CdSnPb2Te4 [R3m] (R3m ordering, 10% unlike pairs) was studied in PBEsol, where its energy relative to the R-3m order equals -0.162 meV/atom.